Calculated properties

| Formula | Method | Remark | Result |
|---|---|---|---|
| Pb-alloyed Ni3In7 (Pb site fraction 7/14 on the In sublattice) | r2SCAN | it fails the test of stability | excess volume relative to the pure elements -8.79 %; heat of formation (ΔH_form) 0.00999 eV/atom; signed distance to the convex hull of competing phases (negative if stable) 0.16 eV/atom |
| CuAl with Ga on 3 of 10 Al sites | r2SCAN | - | excess volume relative to the pure elements -3.20 %; heat of formation (ΔH_form) -0.198 eV/atom; signed distance to the convex hull of competing phases (negative if stable) 0.0023 eV/atom |
| Zn-alloyed Ni5Sb2 (Zn site fraction 10/20 on the Ni sublattice) | r2SCAN | it fails the test of stability | excess volume relative to the pure elements -10.1 %; heat of formation (ΔH_form) -0.0856 eV/atom; signed distance to the convex hull of competing phases (negative if stable) 0.13 eV/atom |
| Pb-alloyed AgAl (Pb site fraction 2/10 on the Al sublattice) | r2SCAN | it fails the test of stability | excess volume relative to the pure elements 3.13 %; heat of formation (ΔH_form) 0.0666 eV/atom; signed distance to the convex hull of competing phases (negative if stable) 0.086 eV/atom |
| Pt-alloyed CuSn (Pt site fraction 2/10 on the Cu sublattice) | r2SCAN | - | excess volume relative to the pure elements -4.77 %; heat of formation (ΔH_form) -0.190 eV/atom; signed distance to the convex hull of competing phases (negative if stable) -0.0024 eV/atom |
| Cu10Sn3 with Pb on 3 of 6 Sn sites | r2SCAN | it fails the test of stability | excess volume relative to the pure elements -7.90 %; heat of formation (ΔH_form) 0.1002 eV/atom; signed distance to the convex hull of competing phases (negative if stable) 0.11 eV/atom |
| Ag3In IMC | r2SCAN | - | excess volume relative to the pure elements -6.12 %; heat of formation (ΔH_form) -15.88 kJ/mol; signed distance to the convex hull of competing phases (negative if stable) 1.72 kJ/mol |
| Sn-alloyed Au3In2 (Sn site fraction 4/8 on the In sublattice) | r2SCAN | - | excess volume relative to the pure elements 2.43 %; heat of formation (ΔH_form) -0.157 eV/atom; signed distance to the convex hull of competing phases (negative if stable) 0.032 eV/atom |
| CuZn with 1/10 of the Cu sublattice occupied by Au and 3/10 of the Zn sublattice by Ga | r2SCAN | - | excess volume relative to the pure elements -7.02 %; heat of formation (ΔH_form) -0.1007 eV/atom; signed distance to the convex hull of competing phases (negative if stable) 0.0330 eV/atom |
| Ni3Sn4 with Zn on 3 of 9 Ni sites and Bi on 2 of 12 Sn sites | r2SCAN | it fails the test of stability | excess volume relative to the pure elements -9.32 %; heat of formation (ΔH_form) -0.0863 eV/atom; signed distance to the convex hull of competing phases (negative if stable) 0.0904 eV/atom |
| Ni3Sn2 with 2/12 of the Ni sublattice occupied by Cu and 2/8 of the Sn sublattice by Bi | r2SCAN | it fails the test of stability | excess volume relative to the pure elements -15.3 %; heat of formation (ΔH_form) -0.133 eV/atom; signed distance to the convex hull of competing phases (negative if stable) 0.066 eV/atom |
| Ag5Zn8 IMC | r2SCAN | - | excess volume relative to the pure elements -0.829 %; heat of formation (ΔH_form) -44.6 kJ/mol; signed distance to the convex hull of competing phases (negative if stable) -14 kJ/mol |
| Co3Sn2 IMC | r2SCAN | - | excess volume relative to the pure elements -12.1 %; heat of formation (ΔH_form) 13.95 kJ/mol; signed distance to the convex hull of competing phases (negative if stable) 18.5 kJ/mol |
| Pd-alloyed PtAl (Pd site fraction 1/12 on the Pt sublattice) | r2SCAN | - | excess volume relative to the pure elements -6.98 %; heat of formation (ΔH_form) -1.10 eV/atom; signed distance to the convex hull of competing phases (negative if stable) -0.0045 eV/atom |
| Cu6Sn5 with Au on 4 of 12 Cu sites and Zn on 5 of 10 Sn sites | r2SCAN | - | excess volume relative to the pure elements 1.57 %; heat of formation (ΔH_form) -0.0745 eV/atom; signed distance to the convex hull of competing phases (negative if stable) 0.051 eV/atom |
| Fe-alloyed Co3Sn2 (Fe site fraction 1/12 on the Co sublattice) | r2SCAN | - | excess volume relative to the pure elements -11.6 %; heat of formation (ΔH_form) 0.0216 eV/atom; signed distance to the convex hull of competing phases (negative if stable) 0.055 eV/atom |
| Pt3In2 IMC | r2SCAN | - | excess volume relative to the pure elements -4.19 %; heat of formation (ΔH_form) -281.0 kJ/mol; signed distance to the convex hull of competing phases (negative if stable) -29.0 kJ/mol; E 166 GPa; B_0 144 GPa; rigidity modulus 64 GPa |
| Pt13In9 IMC | r2SCAN | - | excess volume relative to the pure elements -10.6 %; heat of formation (ΔH_form) -1122 kJ/mol; signed distance to the convex hull of competing phases (negative if stable) 117 kJ/mol |
| Cu5Sn4 with Zn on 3 of 15 Cu sites and Bi on 2 of 12 Sn sites | r2SCAN | it fails the test of stability | excess volume relative to the pure elements -5.60 %; heat of formation (ΔH_form) 0.0192 eV/atom; signed distance to the convex hull of competing phases (negative if stable) 0.080 eV/atom |
| Pd5Bi2 IMC | r2SCAN | - | excess volume relative to the pure elements -14.8 %; heat of formation (ΔH_form) -179.9 kJ/mol; signed distance to the convex hull of competing phases (negative if stable) -5.60 kJ/mol; E 79.9 GPa; B_0 124 GPa; rigidity modulus 29 GPa |
| Au5Sn IMC | r2SCAN | - | excess volume relative to the pure elements -4.27 %; heat of formation (ΔH_form) -16.14 kJ/mol; signed distance to the convex hull of competing phases (negative if stable) 21.0 kJ/mol |
| Cu3Al IMC | r2SCAN | - | excess volume relative to the pure elements -4.10 %; heat of formation (ΔH_form) -78.0 kJ/mol; signed distance to the convex hull of competing phases (negative if stable) -6.0 kJ/mol; E 142 GPa; B_0 152 GPa; rigidity modulus 53 GPa |
| Bi-alloyed AuSn (Bi site fraction 1/10 on the Sn sublattice) | r2SCAN | - | excess volume relative to the pure elements 1.28 %; heat of formation (ΔH_form) -0.173 eV/atom; signed distance to the convex hull of competing phases (negative if stable) -0.000062 eV/atom |
| AuAl with 5/12 of the Au sublattice occupied by Zn and 6/12 of the Al sublattice by Ga | r2SCAN | it fails the test of stability | excess volume relative to the pure elements 2.05 %; heat of formation (ΔH_form) -0.159 eV/atom; signed distance to the convex hull of competing phases (negative if stable) 0.13 eV/atom |